When Hg2CdSe2Cl2 in Ibam (NSP calculation) is calculated with PBE, the theoretical Eg is 1.30 eV.

We ran HSE06 on Ba2ZnH6 in Fm-3m and found that its theoretical smallest direct band-gap energy Eg,dir is 2.77 eV.